DFT results

## Li2IrOsO6 (space group R-3)
GGA-PBE results
unit cell volume (hexagonal axes): 301.7 Å³
number of atoms in the cell: 30

## MgCdAs4 (space group F222)
r²SCAN results
unit-cell volume: 595.3 Å³
number of formula units Z: 4